[Slack's formula on r2SCAN's elastic constants] DyScOS2 (space group P4/nmm): lattice thermal conductivity estimated with the Slack equation at room temperature = 4.7 W/m·K
[Slack's formula on r2SCAN's elastic constants] RbAgTa2O6 (space group Fm-3m): lattice thermal conductivity estimated with the Slack equation at room temperature = 22.0 W/m·K